{"formula": "HfTaSi", "sg": "I4/mcm", "case": "statistically disordered mixed crystal", "xc": "r2SCAN meta-GGA", "ΔE_mix [meV atom⁻¹]": 10.9, "regular-solution interaction parameter [eV per shared site]": 0.066, "net spin magnetization [μ_B/atom]": 0.00, "volumetric mass density [g cm⁻³]": 12.52, "(V − V_Vegard)/V_Vegard [%]": -0.6}
{"formula": "Mo3Ge0.75Ga0.25", "sg": "Pm-3n", "case": "statistically disordered mixed crystal", "xc": "r2SCAN meta-GGA", "ΔE_mix [meV atom⁻¹]": -3.9, "regular-solution interaction parameter [eV per shared site]": -0.083, "volumetric mass density [g cm⁻³]": 9.94, "(V − V_Vegard)/V_Vegard [%]": 0.0}
{"formula": "Ta1.5Zr1.5AlC2", "sg": "P63/mmc", "case": "statistically disordered mixed crystal", "xc": "r2SCAN meta-GGA", "ΔE_mix [meV atom⁻¹]": 1.0, "regular-solution interaction parameter [eV per shared site]": 0.008, "volumetric mass density [g cm⁻³]": 8.79, "(V − V_Vegard)/V_Vegard [%]": -0.7}
{"formula": "(VxGa1−x)2O3 (x = 0.875)", "sg": "C2/c", "case": "statistically disordered mixed crystal", "xc": "r²SCAN+U", "ΔE_mix [meV atom⁻¹]": 9.6, "regular-solution interaction parameter [eV per shared site]": 0.220, "volumetric mass density [g cm⁻³]": 5.08, "(V − V_Vegard)/V_Vegard [%]": 0.3}
{"formula": "ScxV1−xN (x = 0.5)", "sg": "Fm-3m", "case": "statistically disordered mixed crystal", "xc": "r2SCAN meta-GGA", "ΔE_mix [meV atom⁻¹]": 28.2, "regular-solution interaction parameter [eV per shared site]": 0.225, "net spin magnetization [μ_B/atom]": 0.00, "volumetric mass density [g cm⁻³]": 5.09, "(V − V_Vegard)/V_Vegard [%]": 0.0}
{"formula": "MgTe0.489Se0.511", "sg": "F-43m", "case": "random alloy", "xc": "r²SCAN+rVV10", "ΔE_mix [meV atom⁻¹]": 15.6, "regular-solution interaction parameter [eV per shared site]": 0.125, "volumetric mass density [g cm⁻³]": 3.59, "(V − V_Vegard)/V_Vegard [%]": -0.3}
{"formula": "YMoxMn1−xB4 (x = 0.25)", "sg": "Pbam", "case": "statistically disordered mixed crystal", "xc": "r2SCAN meta-GGA", "ΔE_mix [meV atom⁻¹]": 17.8, "regular-solution interaction parameter [eV per shared site]": 0.569, "volumetric mass density [g cm⁻³]": 5.49, "(V − V_Vegard)/V_Vegard [%]": 0.2}
{"formula": "GaxRu1−xP (x = 0.933)", "sg": "F-43m", "case": "statistically disordered mixed crystal", "xc": "r2SCAN meta-GGA", "ΔE_mix [meV atom⁻¹]": 39.1, "regular-solution interaction parameter [eV per shared site]": 1.257, "net spin magnetization [μ_B/atom]": 0.00, "volumetric mass density [g cm⁻³]": 4.25, "(V − V_Vegard)/V_Vegard [%]": 0.2}
{"formula": "HfxTa1−xC (x = 0.733)", "sg": "Fm-3m", "case": "statistically disordered mixed crystal", "xc": "r2SCAN meta-GGA", "ΔE_mix [meV atom⁻¹]": -31.5, "regular-solution interaction parameter [eV per shared site]": -0.322, "volumetric mass density [g cm⁻³]": 13.16, "(V − V_Vegard)/V_Vegard [%]": -0.4}
{"formula": "Co0.5Ni1.5MnGa", "sg": "Fm-3m", "case": "random alloy", "xc": "r2SCAN meta-GGA", "ΔE_mix [meV atom⁻¹]": -38.4, "regular-solution interaction parameter [eV per shared site]": -0.409, "net spin magnetization [μ_B/atom]": 1.30, "volumetric mass density [g cm⁻³]": 8.39, "(V − V_Vegard)/V_Vegard [%]": 1.0}